DFT results

Within r²SCAN, HfNbMo<sub>2</sub> (space group Fm-3m) is found to have a formation energy relative to the convex hull of 111 meV/atom, a cohesive energy (E<sub>coh</sub>) of 6.04 eV atom⁻¹, a N(E<sub>F</sub>) of 1.11 per eV per atom, an unenhanced Sommerfeld coefficient γ of 10.48 mJ/(mol K²), a mass density of 11.1 g/cm3 and a formation energy with SOC of -0.033 eV atom⁻¹. ZrPt<sub>6</sub>Zn<sub>5</sub> (space group Cmmm) was studied in r²SCAN, where its formation energy relative to the convex hull equals 18 meV/atom, its cohesive energy (E<sub>coh</sub>) equals 4.66 eV atom⁻¹, its N(E<sub>F</sub>) equals 0.20 per eV per atom, its unenhanced Sommerfeld coefficient γ equals 5.8 mJ/(mol K²), its mass density equals 14.79 g/cm3 and its formation energy with SOC equals -0.699 eV atom⁻¹.